Calculated properties

Within HSE06, LiAg$_4$F$_5$ in I4 is found to have a computed band gap of 1.7 eV.

Within r2SCAN, LaRhAl$_2$ in Cmcm is found to have a unscreened plasma energy of free electrons of 3.77 eV, a least unscreened plasma energy over polarisations of 3.55 eV, a lowest plasmon of 13.84 eV, a plasmonic quality −ε1/ε2 at 633 nm of 0.14, a sunlight absorbed by an opaque piece of 43 % and a daylight through a 10 nm film of 29 %.

Within HSE06, Na$_2$YPuO$_6$ in R3 is found to have a computed band gap of 3.3 eV.

Within r2SCAN, In$_2$Al$_2$NAs$_3$ in Pmm2 (-2% uniaxial deformation along [001]) is found to have a computed band gap of 0.0 eV.

Within r2SCAN, CaAl$_2$SiN$_4$ in Pmn2$_1$ is found to have a highest polar longitudinal frequency of 971 cm-1.

Within r2SCAN, Ca2Ni3Ge in P63/mmc is found to have a plasma frequency of 3.07 eV, a rms Fermi velocity of 2.91 ×10⁵ m/s, a resistivity times mean free path of 16.8 ×10⁻¹⁶ Ω m², a lowest plasma frequency of 2.12 eV, a highest plasma frequency of 4.39 eV and a resistivity times mean free path along best axis of 8.70 ×10⁻¹⁶ Ω m².

Within r2SCAN+U, NiFeHTeO6 in P21 is found to have a density of 5.64 g/cm³.

MgTiTeO$_6$ in P312 was studied in PBEsol, where its lowest optical phonon at the zone centre (negative if imaginary) equals 83.16 cm⁻¹.

SrGeNb$_2$O$_8$ in C2/m was studied in r2SCAN, where its static permittivity equals 10.

The (110) surface of Cu$_2$MgSnTe$_4$ in I$\bar{4}$2m (outermost layer MgSnTe$_2$, subsurface Cu$_2$Te$_2$, from the bulk band edges) was studied in HSE06, where its surface electron affinity equals 4.5 eV.

Within LDA, WMo$_2$Si$_2$C$_5$ in P3m1 is found to have a density of states within about 0.2 eV of the Fermi level of 0.530 states/eV per atom.

Within PBEsol+DMFT, MoN in Pm-3m is found to have a largest lasting moment of a d shell in the paramagnet of 0.085 μB, a largest instantaneous moment of a d shell of 1.703 μB and a mass enhancement of the quasiparticles of 1.113.

Within r2SCAN+rVV10 with HSE06 band edges, a Tm vacancy in TmOI in P4/nmm (remark: further charges may be stable) is found to have a zero phonon line (electron capture at charge -2) of 3.04 eV.

Y2CuHfO6 in P21/c was studied in r2SCAN, where its density equals 7.11 g/cm³, its energy above competing phases equals 109 meV/atom and its cohesive energy equals 6.70 eV/atom.

Within r2SCAN+U, Ba$_3$Mn$_2$RuO$_9$ in R3m is found to have a computed band gap of 0.4 eV.

Within r2SCAN+rVV10 with HSE06 band edges, a cubic Au(110)/orthorhombic ZnSb(001) Schottky contact, lattice match 4 (remark: this method failed a lab check: a barrier's change between two metals on one substrate) is found to have an electron barrier of 0.565 eV and a hole barrier of 0.0990 eV.